Computed values

CuBeGaSe3 [#8], n-type conduction | r2SCAN+SOC | peak τ-scaled power factor σS²/τ at room temperature 5.6 ×10¹⁰ W/(m K² s) | peak τ-scaled power factor σS²/τ at 600 K 19 ×10¹⁰ W/(m K² s) | peak τ-scaled power factor σS²/τ at 900 K 35 ×10¹⁰ W/(m K² s)
Sr3AlHO4 [#140], p-type transport | HSE06+SOC | maximum power factor divided by relaxation time at room temperature with a Seebeck coefficient magnitude of at least 100 μV/K 13 ×10¹⁰ W/(m K² s)
ZnSe [R3m], electrons | r2SCAN+SOC | peak τ-scaled power factor σS²/τ at room temperature 1.4 ×10¹⁰ W/(m K² s) | peak τ-scaled power factor σS²/τ at 600 K 3.9 ×10¹⁰ W/(m K² s) | peak τ-scaled power factor σS²/τ at 900 K 7.1 ×10¹⁰ W/(m K² s)
ordered Mg0.25Hg0.75Te [#215], n-type conduction | HSE06+SOC | peak τ-scaled power factor σS²/τ at room temperature 0.82 ×10¹⁰ W/(m K² s) | peak τ-scaled power factor σS²/τ at 600 K 2.3 ×10¹⁰ W/(m K² s) | peak τ-scaled power factor σS²/τ at 900 K 4.3 ×10¹⁰ W/(m K² s)
Cu2MgSiTe4 [#121], p-type transport | HSE06+SOC | peak τ-scaled power factor σS²/τ at room temperature 5.5 ×10¹⁰ W/(m K² s) | peak τ-scaled power factor σS²/τ at 600 K 18 ×10¹⁰ W/(m K² s) | peak τ-scaled power factor σS²/τ at 900 K 38 ×10¹⁰ W/(m K² s)
SrAgTeF [#129], p-type transport | r2SCAN+SOC | maximum power factor divided by relaxation time at 600 K with a Seebeck coefficient magnitude of at least 100 μV/K 17 ×10¹⁰ W/(m K² s)
Zr2TiPd4Sb4 [#121], p-type transport | HSE06+SOC | maximum power factor divided by relaxation time at room temperature with a Seebeck coefficient magnitude of at least 100 μV/K 9.4 ×10¹⁰ W/(m K² s)
Sr2PtTiO6 [I4/m], electrons | HSE06+SOC | maximum power factor divided by relaxation time at room temperature with a Seebeck coefficient magnitude of at least 100 μV/K 15 ×10¹⁰ W/(m K² s)
Lu3AlO6 [#148], n-type conduction | r2SCAN+SOC | peak τ-scaled power factor σS²/τ at room temperature 3.7 ×10¹⁰ W/(m K² s) | peak τ-scaled power factor σS²/τ at 600 K 10 ×10¹⁰ W/(m K² s) | peak τ-scaled power factor σS²/τ at 900 K 17 ×10¹⁰ W/(m K² s)
Sr2PbO4 [Pbam], electrons | HSE06+SOC | peak τ-scaled power factor σS²/τ at room temperature 2.6 ×10¹⁰ W/(m K² s) | peak τ-scaled power factor σS²/τ at 600 K 7.3 ×10¹⁰ W/(m K² s) | peak τ-scaled power factor σS²/τ at 900 K 13 ×10¹⁰ W/(m K² s)
Al6C3N2 [R-3m], electrons | HSE06+SOC | peak τ-scaled power factor σS²/τ at room temperature 15 ×10¹⁰ W/(m K² s) | peak τ-scaled power factor σS²/τ at 600 K 28 ×10¹⁰ W/(m K² s) | peak τ-scaled power factor σS²/τ at 900 K 40 ×10¹⁰ W/(m K² s)
Sn5O6 [P21/c], holes | r2SCAN+SOC | peak τ-scaled power factor σS²/τ at room temperature 15 ×10¹⁰ W/(m K² s) | peak τ-scaled power factor σS²/τ at 600 K 27 ×10¹⁰ W/(m K² s) | peak τ-scaled power factor σS²/τ at 900 K 34 ×10¹⁰ W/(m K² s)
Mg3In2S6 [#146], p-type transport | HSE06+SOC | peak τ-scaled power factor σS²/τ at room temperature 8.6 ×10¹⁰ W/(m K² s) | peak τ-scaled power factor σS²/τ at 600 K 16 ×10¹⁰ W/(m K² s) | peak τ-scaled power factor σS²/τ at 900 K 18 ×10¹⁰ W/(m K² s)
Ba2OI2 [#72], p-type transport | r2SCAN+SOC | peak τ-scaled power factor σS²/τ at room temperature 6.5 ×10¹⁰ W/(m K² s) | peak τ-scaled power factor σS²/τ at 600 K 13 ×10¹⁰ W/(m K² s) | peak τ-scaled power factor σS²/τ at 900 K 16 ×10¹⁰ W/(m K² s)
MgCdZn2Te4 [I-42m], electrons | HSE06+SOC | peak τ-scaled power factor σS²/τ at room temperature 3.0 ×10¹⁰ W/(m K² s) | peak τ-scaled power factor σS²/τ at 600 K 11 ×10¹⁰ W/(m K² s) | peak τ-scaled power factor σS²/τ at 900 K 24 ×10¹⁰ W/(m K² s)
Sr2ZnN2 [#139], p-type transport | HSE06+SOC | peak τ-scaled power factor σS²/τ at room temperature 15 ×10¹⁰ W/(m K² s) | peak τ-scaled power factor σS²/τ at 600 K 34 ×10¹⁰ W/(m K² s) | peak τ-scaled power factor σS²/τ at 900 K 50 ×10¹⁰ W/(m K² s)
Sr2BiSbO6 [#12], n-type conduction | r2SCAN+SOC | peak τ-scaled power factor σS²/τ at room temperature 9.0 ×10¹⁰ W/(m K² s) | peak τ-scaled power factor σS²/τ at 600 K 28 ×10¹⁰ W/(m K² s) | peak τ-scaled power factor σS²/τ at 900 K 44 ×10¹⁰ W/(m K² s)
HoMgIn [P-62m], electrons | HSE06 | peak τ-scaled power factor σS²/τ at room temperature 1.2 ×10¹⁰ W/(m K² s) | peak τ-scaled power factor σS²/τ at 600 K 5.2 ×10¹⁰ W/(m K² s) | peak τ-scaled power factor σS²/τ at 900 K 11 ×10¹⁰ W/(m K² s)
Ge(SeO3)2 [#14], p-type transport | r2SCAN+SOC (remark: The holes are so heavy that they may hop rather than move in bands, which the calculation assumes) | peak τ-scaled power factor σS²/τ at room temperature 13 ×10¹⁰ W/(m K² s) | peak τ-scaled power factor σS²/τ at 600 K 16 ×10¹⁰ W/(m K² s) | peak τ-scaled power factor σS²/τ at 900 K 16 ×10¹⁰ W/(m K² s)
hexagonal BaZrSe3 [P63/mmc], electrons | HSE06+SOC | maximum power factor divided by relaxation time at room temperature with a Seebeck coefficient magnitude of at least 100 μV/K 1.5 ×10¹⁰ W/(m K² s) | maximum power factor divided by relaxation time at 600 K with a Seebeck coefficient magnitude of at least 100 μV/K 7.2 ×10¹⁰ W/(m K² s)
Sr2Zn2O2TeS [P3m1], electrons | HSE06+SOC | peak τ-scaled power factor σS²/τ at room temperature 2.6 ×10¹⁰ W/(m K² s) | peak τ-scaled power factor σS²/τ at 600 K 7.4 ×10¹⁰ W/(m K² s) | peak τ-scaled power factor σS²/τ at 900 K 12 ×10¹⁰ W/(m K² s)
Sr2VN3 [#15], p-type transport | HSE06+SOC | peak τ-scaled power factor σS²/τ at room temperature 13 ×10¹⁰ W/(m K² s) | peak τ-scaled power factor σS²/τ at 600 K 23 ×10¹⁰ W/(m K² s) | peak τ-scaled power factor σS²/τ at 900 K 30 ×10¹⁰ W/(m K² s)
BaMg5Si3 [#63], p-type transport | HSE06+SOC | peak τ-scaled power factor σS²/τ at room temperature 9.3 ×10¹⁰ W/(m K² s) | peak τ-scaled power factor σS²/τ at 600 K 25 ×10¹⁰ W/(m K² s) | peak τ-scaled power factor σS²/τ at 900 K 42 ×10¹⁰ W/(m K² s)
santite (KB5O6(OH)4·2H2O), p-type transport | HSE06+SOC (remark: The holes are so heavy that they may hop rather than move in bands, which the calculation assumes) | peak τ-scaled power factor σS²/τ at room temperature 3.8 ×10¹⁰ W/(m K² s) | peak τ-scaled power factor σS²/τ at 600 K 3.3 ×10¹⁰ W/(m K² s) | peak τ-scaled power factor σS²/τ at 900 K 3.2 ×10¹⁰ W/(m K² s)